Simulation summary

monoclinic Sr₈Cu₄Mn₆O₁₅S₄ (space group C2/m) by r2SCAN => distance to the convex hull 20 meV per atom, crystal binding energy relative to isolated atoms 5.02 eV per atom, total DOS at the Fermi energy 0.06 per eV per atom, γ_bare 5.2 mJ/(mol K²), calculated density 5.32 g cm⁻³